Simulation summary

According to r²SCAN, SrMgAu11 (C2/m) has a calculated band gap with spin-orbit coupling of 0.00 eV.